We ran r2SCAN on AlGa9Mg2 in No. 123 and found that its NN Ga–Al separation is 2.88 Å, its distance between nearest gallium atoms is 2.88 Å and its NN Mg–Ga separation is 2.93 Å. We ran r2SCAN on ScRhPtCu in Pmmm and found that its NN Pt–Cu separation is 2.69 Å and its NN Sc–Rh separation is 2.69 Å. When B3F2LiNd6O13 in No. 15 is calculated with r2SCAN, the NN B–O separation is 1.35 Å, the NN Li–O separation is 2.01 Å, the NN Nd–O separation is 2.36 Å and the NN Nd–F separation is 2.44 Å. We ran r2SCAN on Cs2Mg2W3O12 in P213 and found that its NN W–O separation is 1.77 Å, its NN Mg–O separation is 2.07 Å and its NN Cs–O separation is 3.14 Å. When C22H10N8PtS8 in No. 2 is calculated with r²SCAN+rVV10, the NN C–H separation is 1.08 Å, the NN C–N separation is 1.16 Å, the distance between nearest carbon atoms is 1.38 Å, the NN N–S separation is 1.58 Å, the NN C–S separation is 1.72 Å and the NN Pt–S separation is 2.28 Å. We ran r2SCAN on Ba2Pd3RhSb4 in No. 115 and found that its NN Pd–Sb separation is 2.69 Å, its NN Rh–Sb separation is 2.69 Å and its NN Ba–Rh separation is 3.56 Å. We ran r2SCAN on Co2Ni5 in No. 15 and found that its distance between nearest cobalt atoms is 2.43 Å, its distance between nearest nickel atoms is 2.44 Å and its NN Co–Ni separation is 2.45 Å. We ran r2SCAN on Al2In3La3 in No. 63 and found that its NN In–Al separation is 2.81 Å and its NN La–In separation is 3.36 Å. When Ta5W5Mo2 in C2/m is calculated with r2SCAN, the NN W–Mo separation is 2.73 Å, the NN Ta–Mo separation is 2.74 Å and the NN Ta–W separation is 2.75 Å. We ran r²SCAN+rVV10 on InAlF6 in C2/m and found that its NN Al–F separation is 1.79 Å and its NN In–F separation is 2.06 Å. We ran r2SCAN on PSc2Zn in No. 38 and found that its NN Zn–P separation is 2.47 Å and its NN Sc–P separation is 2.73 Å. When Fe5GaV4 in No. 123 is calculated with r2SCAN, the NN V–Fe separation is 2.46 Å and the NN Fe–Ga separation is 2.55 Å. When C2Sc3Sn2Zr in No. 156 is calculated with r2SCAN, the NN Sc–C separation is 2.29 Å, the NN Zr–C separation is 2.29 Å, the NN Zr–Sn separation is 3.12 Å and the NN Sc–Sn separation is 3.13 Å. We ran r2SCAN on CoIr6Rh in No. 123 and found that its NN Co–Ir separation is 2.68 Å, its distance between nearest iridium atoms is 2.68 Å and its NN Rh–Ir separation is 2.70 Å. When Fe2O8Rb7 in No. 14 is calculated with r²SCAN+U, the NN Fe–O separation is 1.72 Å and the NN Rb–O separation is 2.68 Å. When AsNb12Sn3 in No. 47 is calculated with r2SCAN, the distance between nearest niobium atoms is 2.56 Å, the NN Nb–As separation is 2.86 Å and the NN Nb–Sn separation is 2.94 Å. We ran r2SCAN on Ba2Ga4Si3Zn in No. 115 and found that its NN Ga–Si separation is 2.57 Å, its NN Zn–Ga separation is 2.63 Å and its NN Ba–Zn separation is 3.39 Å. When Fe3Ni2O24P6Sn in No. 146 is calculated with r2SCAN, the NN P–O separation is 1.51 Å, the NN Fe–O separation is 1.90 Å, the NN Sn–O separation is 1.98 Å and the NN Ni–O separation is 2.06 Å. When CdCl6Ir in No. 5 is calculated with r²SCAN+rVV10, the NN Ir–Cl separation is 2.32 Å and the NN Cd–Cl separation is 2.61 Å. When BaFe2OS2 in No. 59 is calculated with r2SCAN, the NN Fe–O separation is 1.87 Å, the NN Fe–S separation is 2.31 Å and the NN Ba–O separation is 2.66 Å. When P3STh4 in No. 166 is calculated with r2SCAN, the NN Th–P separation is 2.89 Å and the NN Th–S separation is 2.92 Å. We ran r²SCAN+U on Fe3NaO12P3 in No. 15 and found that its NN P–O separation is 1.51 Å, its NN Fe–O separation is 1.92 Å and its NN Na–O separation is 2.30 Å. When YRhGa3 in Pm-3m is calculated with r2SCAN, the NN Rh–Ga separation is 2.65 Å and the NN Y–Ga separation is 2.95 Å. We ran r2SCAN on ZrTi4In3 in P4/mmm and found that its distance between nearest indium atoms is 2.97 Å, its distance between nearest titanium atoms is 2.97 Å and its NN Zr–In separation is 2.97 Å. When Ba2ScPuO6 in Fm-3m is calculated with r²SCAN+U, the NN Sc–O separation is 2.11 Å, the NN Pu–O separation is 2.13 Å and the NN Ba–O separation is 3.00 Å. We ran r2SCAN on Cs3O8S2Tl in No. 164 and found that its NN S–O separation is 1.47 Å, its NN Tl–O separation is 2.80 Å and its NN Cs–O separation is 2.97 Å. We ran r2SCAN on Tb3Se4 in I-43d and found that its NN Tb–Se separation is 2.90 Å. When Pd6PtAu in C2/m is calculated with r2SCAN, the NN Pd–Pt separation is 2.75 Å, the distance between nearest palladium atoms is 2.76 Å and the NN Pd–Au separation is 2.79 Å. We ran r2SCAN on AlNO2Zn2 in No. 36 and found that its NN Al–O separation is 1.81 Å, its NN Al–N separation is 1.84 Å and its NN Zn–N separation is 1.95 Å. When Ba2Ge4Pd3Rh in No. 115 is calculated with r2SCAN, the NN Pd–Ge separation is 2.52 Å, the NN Rh–Ge separation is 2.52 Å and the NN Ba–Pd separation is 3.40 Å. We ran r²SCAN+rVV10 on As5La6S in No. 12 and found that its NN La–As separation is 3.06 Å and its NN La–S separation is 3.06 Å. When Ba5FMn3O12 in No. 176 is calculated with r²SCAN+U, the NN Mn–O separation is 1.69 Å, the NN Ba–O separation is 2.66 Å and the NN Ba–F separation is 3.07 Å.